In7GaP8 (F-43m), free carriers (electrons) | r²SCAN + spin-orbit coupling | S (600 K, doping 1e+18 cm⁻³): -289 uV/K | S (600 K, doping 1e+19 cm⁻³): -123 uV/K | S (600 K, doping 1e+20 cm⁻³): -47 uV/K